Calculated properties

formula & space group & functional & average interband contribution to Im(ε) in the 800–2500 nm range \\
\hline
Al1 Ta1 V2 & P4/mmm & r2SCAN meta-GGA & 27 \\
Mg1 O1 Zr3 & Cmcm & r2SCAN meta-GGA & 29 \\
O1 Pd1 Sc4 Sn1 & Cmcm & r2SCAN meta-GGA & 28 \\
Hf1 Mo1 Zn1 Zr1 & P4mm & r2SCAN meta-GGA & 32 \\